ordered AlAs<sub>0.5</sub>Sb<sub>0.5</sub> [P-4m2], constrained to the Ga<sub>2</sub>AsSb lattice
functional: DFT-PBEsol
modulus of rigidity (Hill average): 33.42 GPa
VRH Young's modulus: 85.35 GPa
C<sub>11</sub>: 115.0 GPa
C<sub>12</sub>: 28.01 GPa
C<sub>13</sub>: 48.54 GPa